Formula & Space group & Case & Functional & Calculated Eg (direct) [eV] \\
\hline
tetragonal Cd2SeTe & P-4m2, no. 115 & ε_[001] = -2.25%, uniaxial & DFT-PBEsol & 0.389 \\